We ran DFT-HSE06 on K2Se5S4 in P1, triclinic and found that its calculated electronic band gap is 1.8 eV.
When cubic perovskite TlCdF3 is calculated with DFT-HSE06 (remark: doubtful: two programs disagree under PBEsol), the calculated electronic band gap is 5.5 eV.
We ran DFT-HSE06 on LaAlN2 in Pbca, orthorhombic and found that its calculated electronic band gap is 3.1 eV.
When LaBiV2O8 in I-4m2, tetragonal is calculated with DFT-HSE06, the calculated electronic band gap is 4.4 eV.